## tetragonal CaFeF6 (P42/mcm)
r²SCAN+U results
total spin moment per formula unit: 0.00 μB

## tetragonal Zr5Fe4Ag (P4/mmm)
r²SCAN results
total spin moment per formula unit: 0.00 μB

## triclinic Sc4Sb4SeS11 (P1)
r²SCANh results
total spin moment per formula unit: 0.00 μB

## tetragonal Ba23Sr8VO32 (P4/mmm)
r²SCAN0 results
remark: the magnetic order is undecided
total spin moment per formula unit: 3.00 μB

## cubic Fe8Co4PbGe3 (P-43m)
HISS results
remark: another spin order may be lower
total spin moment per formula unit: 31.14 μB

## monoclinic LiMn3Cl8 (C2/m)
r²SCAN+rVV10 results
remark: the magnetic order is undecided
total spin moment per formula unit: 0.00 μB

## orthorhombic UPt (Cmcm)
DFT-LDA results
remark: doubtful: this method may have relaxed the cell to another structure than the given one; other calculations of this phase find no net moment
total spin moment per formula unit: 0.51 μB

## tetragonal Ga4Al6Sn (I4/mmm)
r²SCAN results
total spin moment per formula unit: 0.00 μB

## tetragonal ScZrN2 (P42/mmc)
r²SCAN results
total spin moment per formula unit: 0.00 μB

## tetragonal BiSc2O2 (I4/mmm)
GGA-PBEsol results
total spin moment per formula unit: 0.00 μB

## MnSe (Cmc21)
r²SCAN0 results
total spin moment per formula unit: 0.00 μB

## TlP2N3F2 (Fdd2)
r²SCAN results
total spin moment per formula unit: 0.00 μB

## hexagonal HfCrN2 (P-6m2)
DFT-LDA results
remark: another spin order may be lower
total spin moment per formula unit: 1.73 μB

## rhombohedral BaCaTe2 (R-3m)
GGA-PBE results
total spin moment per formula unit: 0.00 μB

## layered LiNiO2 (R-3m)
GGA-PBEsol results
remark: another spin order may be lower
total spin moment per formula unit: 1.0 μB

## cubic LiCa4Ga (F-43m)
r²SCAN results
total spin moment per formula unit: 0.10 μB